Computed values

compound; system; functional; (-/2-) CTL above the VBM [eV]
scheelite LaNbO4; O vacancy; r²SCAN with HSE06 band edges; 5.48